DFT results

Calculations on n-type conduction in Ag3S8SnY3 (R-3m) with HSE06+SOC yield a Seebeck coefficient at 600 K (doping 1e+18 per cm³) of -520 μV/K, a Seebeck coefficient at 600 K (doping 1e+19 per cm³) of -325 μV/K and a Seebeck coefficient at 600 K (doping 1e+20 per cm³) of -152 μV/K.
With HSE06+SOC, we obtain for holes in Sr2Ti7O16 (R-3) a Seebeck coefficient at 600 K (doping 1e+18 per cm³) of 795 μV/K, a Seebeck coefficient at 600 K (doping 1e+19 per cm³) of 597 μV/K, a Seebeck coefficient at 600 K (doping 1e+20 per cm³) of 399 μV/K and a Seebeck coefficient at 600 K (doping 1e+21 per cm³) of 206 μV/K.
Calculations on n-type conduction in monoclinic potassium hexachlorotellurate with r2SCAN+SOC yield a Seebeck coefficient at 600 K (doping 1e+18 per cm³) of -679 μV/K, a Seebeck coefficient at 600 K (doping 1e+19 per cm³) of -481 μV/K, a Seebeck coefficient at 600 K (doping 1e+20 per cm³) of -287 μV/K and a Seebeck coefficient at 600 K (doping 1e+21 per cm³) of -105 μV/K.
Calculations on n-type conduction in Cl8Hg2PdTl2 (C2/m) with HSE06+SOC yield a Seebeck coefficient at 600 K (doping 1e+18 per cm³) of -726 μV/K, a Seebeck coefficient at 600 K (doping 1e+19 per cm³) of -528 μV/K, a Seebeck coefficient at 600 K (doping 1e+20 per cm³) of -328 μV/K and a Seebeck coefficient at 600 K (doping 1e+21 per cm³) of -119 μV/K.
With HSE06+SOC, we obtain for positive charge carriers (holes) in AuBaFSe (Cmme) a Seebeck coefficient at 600 K (doping 1e+18 per cm³) of 525 μV/K, a Seebeck coefficient at 600 K (doping 1e+19 per cm³) of 327 μV/K, a Seebeck coefficient at 600 K (doping 1e+20 per cm³) of 133 μV/K and a Seebeck coefficient at 600 K (doping 1e+21 per cm³) of 54 μV/K.
Calculations on positive charge carriers (holes) in Bi14Mo5O36 (C2) with r2SCAN+SOC (remark: The holes are so heavy that they may hop rather than move in bands, which the calculation assumes) yield a Seebeck coefficient at 600 K (doping 1e+18 per cm³) of 797 μV/K, a Seebeck coefficient at 600 K (doping 1e+19 per cm³) of 598 μV/K, a Seebeck coefficient at 600 K (doping 1e+20 per cm³) of 400 μV/K and a Seebeck coefficient at 600 K (doping 1e+21 per cm³) of 201 μV/K.
Calculations on positive charge carriers (holes) in barium tungstate-II with r2SCAN+SOC (remark: The holes are so heavy that they may hop rather than move in bands, which the calculation assumes) yield a Seebeck coefficient at 600 K (doping 1e+18 per cm³) of 770 μV/K, a Seebeck coefficient at 600 K (doping 1e+19 per cm³) of 572 μV/K, a Seebeck coefficient at 600 K (doping 1e+20 per cm³) of 374 μV/K and a Seebeck coefficient at 600 K (doping 1e+21 per cm³) of 182 μV/K.
With r2SCAN+SOC, we obtain for n-type conduction in Dy2O2S (dysprosium oxysulfide) (P-3m1) a Seebeck coefficient at 600 K (doping 1e+18 per cm³) of -590 μV/K, a Seebeck coefficient at 600 K (doping 1e+19 per cm³) of -393 μV/K, a Seebeck coefficient at 600 K (doping 1e+20 per cm³) of -204 μV/K and a Seebeck coefficient at 600 K (doping 1e+21 per cm³) of -74 μV/K.
Calculations on electrons in Nd2O2(CN2) (P-3m1) with HSE06 yield a Seebeck coefficient at 600 K (doping 1e+18 per cm³) of -649 μV/K, a Seebeck coefficient at 600 K (doping 1e+19 per cm³) of -453 μV/K, a Seebeck coefficient at 600 K (doping 1e+20 per cm³) of -270 μV/K and a Seebeck coefficient at 600 K (doping 1e+21 per cm³) of -119 μV/K.
With HSE06+SOC, we obtain for electrons in AuSb2S2 (P21/m) a Seebeck coefficient at 600 K (doping 1e+18 per cm³) of 3 μV/K, a Seebeck coefficient at 600 K (doping 1e+19 per cm³) of 3 μV/K, a Seebeck coefficient at 600 K (doping 1e+20 per cm³) of 3 μV/K and a Seebeck coefficient at 600 K (doping 1e+21 per cm³) of 2 μV/K.
With r2SCAN+SOC, we obtain for positive charge carriers (holes) in HfO8P2Sn (C2/m) a Seebeck coefficient at 600 K (doping 1e+18 per cm³) of 725 μV/K, a Seebeck coefficient at 600 K (doping 1e+19 per cm³) of 527 μV/K, a Seebeck coefficient at 600 K (doping 1e+20 per cm³) of 331 μV/K and a Seebeck coefficient at 600 K (doping 1e+21 per cm³) of 146 μV/K.
Calculations on positive charge carriers (holes) in AsHgS3Tl (Cmce) with r2SCAN+SOC yield a Seebeck coefficient at 600 K (doping 1e+18 per cm³) of 690 μV/K, a Seebeck coefficient at 600 K (doping 1e+19 per cm³) of 492 μV/K, a Seebeck coefficient at 600 K (doping 1e+20 per cm³) of 298 μV/K and a Seebeck coefficient at 600 K (doping 1e+21 per cm³) of 122 μV/K.
Calculations on n-type conduction in CuAu-ordered copper aluminium diselenide with r2SCAN+SOC yield a Seebeck coefficient at 600 K (doping 1e+18 per cm³) of -398 μV/K, a Seebeck coefficient at 600 K (doping 1e+19 per cm³) of -209 μV/K and a Seebeck coefficient at 600 K (doping 1e+20 per cm³) of -77 μV/K.
With HSE06+SOC, we obtain for positive charge carriers (holes) in ThNCl (thorium nitride chloride) (P4/nmm) a Seebeck coefficient at 600 K (doping 1e+18 per cm³) of 762 μV/K, a Seebeck coefficient at 600 K (doping 1e+19 per cm³) of 564 μV/K, a Seebeck coefficient at 600 K (doping 1e+20 per cm³) of 366 μV/K and a Seebeck coefficient at 600 K (doping 1e+21 per cm³) of 170 μV/K.
With r2SCAN+SOC, we obtain for holes in NaHoS2 (R-3m) a Seebeck coefficient at 600 K (doping 1e+18 per cm³) of 683 μV/K, a Seebeck coefficient at 600 K (doping 1e+19 per cm³) of 486 μV/K, a Seebeck coefficient at 600 K (doping 1e+20 per cm³) of 299 μV/K and a Seebeck coefficient at 600 K (doping 1e+21 per cm³) of 146 μV/K.
With HSE06+SOC, we obtain for holes in Ca5Al6O14 (Cmc21) (remark: The holes are so heavy that they may hop rather than move in bands, which the calculation assumes) a Seebeck coefficient at 600 K (doping 1e+18 per cm³) of 815 μV/K, a Seebeck coefficient at 600 K (doping 1e+19 per cm³) of 616 μV/K, a Seebeck coefficient at 600 K (doping 1e+20 per cm³) of 418 μV/K and a Seebeck coefficient at 600 K (doping 1e+21 per cm³) of 222 μV/K.
With HSE06+SOC, we obtain for positive charge carriers (holes) in SrAl2O4 (strontium aluminate) (Ama2) a Seebeck coefficient at 600 K (doping 1e+18 per cm³) of 782 μV/K, a Seebeck coefficient at 600 K (doping 1e+19 per cm³) of 583 μV/K, a Seebeck coefficient at 600 K (doping 1e+20 per cm³) of 386 μV/K and a Seebeck coefficient at 600 K (doping 1e+21 per cm³) of 193 μV/K.
With r2SCAN+SOC, we obtain for positive charge carriers (holes) in Ag2BeSiTe4 (I-4) a Seebeck coefficient at 600 K (doping 1e+18 per cm³) of 523 μV/K, a Seebeck coefficient at 600 K (doping 1e+19 per cm³) of 332 μV/K, a Seebeck coefficient at 600 K (doping 1e+20 per cm³) of 177 μV/K and a Seebeck coefficient at 600 K (doping 1e+21 per cm³) of 77 μV/K.
Calculations on positive charge carriers (holes) in N4Ta2Zn (Fd-3m) with r2SCAN+SOC (remark: The undoped crystal's own electrons and holes change the coefficient by 10 μV/K or more up to 10¹⁸ per cm³ at 600 K and up to 10¹⁹ at 900 K, and the second set's often at heavier doping and lower temperature too. Those values, of which some even have their sign reversed, hang on the gap, and on giving electrons and holes the same relaxation time. r2SCAN usually makes a gap too narrow. HSE06 gives these bands a gap of 1.10 eV) yield a Seebeck coefficient at 600 K (doping 1e+18 per cm³) of 514 μV/K, a Seebeck coefficient at 600 K (doping 1e+19 per cm³) of 427 μV/K, a Seebeck coefficient at 600 K (doping 1e+20 per cm³) of 252 μV/K and a Seebeck coefficient at 600 K (doping 1e+21 per cm³) of 134 μV/K.
Calculations on holes in Y6TeO12 (R-3) with HSE06+SOC yield a Seebeck coefficient at 600 K (doping 1e+18 per cm³) of 825 μV/K, a Seebeck coefficient at 600 K (doping 1e+19 per cm³) of 627 μV/K, a Seebeck coefficient at 600 K (doping 1e+20 per cm³) of 429 μV/K and a Seebeck coefficient at 600 K (doping 1e+21 per cm³) of 230 μV/K.
Calculations on n-type conduction in BiInO3 (bismuth indate) (Pcca) with r2SCAN+SOC yield a Seebeck coefficient at 600 K (doping 1e+18 per cm³) of -448 μV/K, a Seebeck coefficient at 600 K (doping 1e+19 per cm³) of -255 μV/K and a Seebeck coefficient at 600 K (doping 1e+20 per cm³) of -95 μV/K.
Calculations on n-type conduction in Cu2Mg3P4Zn2 (P-3m1) with HSE06+SOC yield a Seebeck coefficient at 600 K (doping 1e+18 per cm³) of -12 μV/K, a Seebeck coefficient at 600 K (doping 1e+19 per cm³) of -74 μV/K, a Seebeck coefficient at 600 K (doping 1e+20 per cm³) of -171 μV/K and a Seebeck coefficient at 600 K (doping 1e+21 per cm³) of -49 μV/K.
Calculations on positive charge carriers (holes) in AgF6V (C2/m) with HSE06+SOC yield a Seebeck coefficient at 600 K (doping 1e+18 per cm³) of 796 μV/K, a Seebeck coefficient at 600 K (doping 1e+19 per cm³) of 598 μV/K, a Seebeck coefficient at 600 K (doping 1e+20 per cm³) of 400 μV/K and a Seebeck coefficient at 600 K (doping 1e+21 per cm³) of 212 μV/K.
With r2SCAN+SOC, we obtain for positive charge carriers (holes) in As2SiTe4 (R-3m) (remark: The undoped crystal's own electrons and holes change the coefficient by 10 μV/K or more up to 10²⁰ per cm³ at 300 K, up to 10²⁰ at 600 K and up to 10²¹ at 900 K, and the second set's often at heavier doping and lower temperature too. Those values, of which some even have their sign reversed, hang on the overlap, and on giving electrons and holes the same relaxation time. r2SCAN can close a real gap. HSE06 gives these bands a gap of 0.02 eV) a Seebeck coefficient at 600 K (doping 1e+18 per cm³) of -3 μV/K, a Seebeck coefficient at 600 K (doping 1e+20 per cm³) of 69 μV/K and a Seebeck coefficient at 600 K (doping 1e+21 per cm³) of 64 μV/K.